compound; symmetry; theory; heat capacity at constant volume (50 K) [J/(mol K)]; heat capacity at constant volume (100 K) [J/(mol K)]; heat capacity at constant volume (200 K) [J/(mol K)]; heat capacity at constant volume (298 K) [J/(mol K)]; heat capacity at constant volume (600 K) [J/(mol K)]; heat capacity at constant volume (1000 K) [J/(mol K)]
CuO12Ru3; R3c; r2SCAN; 102; 171; 254; 299; 362; 384
CaZnO2; Pnma; r2SCAN; 12.0; 36.8; 69.2; 82.8; 94.8; 98.0
Fe4Mn8Y; Cm; r2SCAN; 64; 186; 278; 302; 318; 322
AgBS2; I-42d; r2SCAN; 22.4; 41.2; 67.2; 80.4; 94.0; 97.6
BiIn2Sb; I-42d; r2SCAN+rVV10; 51.2; 80.0; 94.0; 97.2; 99.2; 99.6
B2O4Sr; Pbcn; r2SCAN; 21.0; 50.4; 83.3; 105.0; 142.8; 160.3
CoGaGe; P4/nmm; r2SCAN; 16.2; 44.4; 64.8; 69.9; 73.5; 74.4
Na3Ca2WO6; C2/m; r2SCAN+U; 30; 100; 199; 244; 283; 293
AuGaS2; Cc; r2SCAN; 32.8; 56.0; 81.2; 90.4; 97.2; 98.8
gamma-CoO6V2; P-1; r2SCAN+U; 18.0; 62.1; 127.8; 162.9; 203.4; 216.0
BaBiMg2Sb; P3m1; r2SCAN+rVV10; 53.5; 90.5; 113.5; 119.5; 123.5; 124.0
AgO6ScSi2; C2/c; r2SCAN; 28; 69; 132; 170; 220; 238
Ba2O8Zr3; C2/m; r2SCAN; 52; 118; 213; 261; 306; 317
MnNa6S4; P63mc; r2SCAN; 73; 170; 239; 257; 270; 273
InLa2O7Sb; Imma; r2SCAN; 37; 98; 179; 219; 257; 268
Ba3CoRu2O9; P-3m1; r2SCAN+U; 52; 142; 255; 306; 354; 366
Na2Ca3Al2F14; I213; r2SCAN; 69; 195; 359; 430; 498; 514
ordered Hg0.5Cd0.5Se; P3m1; r2SCAN+rVV10; 24.6; 38.8; 46.6; 48.4; 49.4; 49.8
BaBi2Mo4O16; C2/c; r2SCAN; 117; 235; 368; 439; 527; 554
C2CuF6O6S2; P-1; r2SCAN+rVV10; 71; 133; 214; 269; 357; 396
CuMg4O5; C2/m; r2SCAN; 10; 53; 142; 189; 232; 243
CoGa5Yb; P4/mmm; r2SCAN; 56.0; 119.0; 156.8; 165.9; 172.2; 173.6
Ba2RuOF6; Cc; r2SCAN; 56; 122; 188; 215; 239; 246
K2Se2; P-62m; r2SCAN+rVV10; 50.4; 79.2; 93.6; 96.8; 99.2; 99.6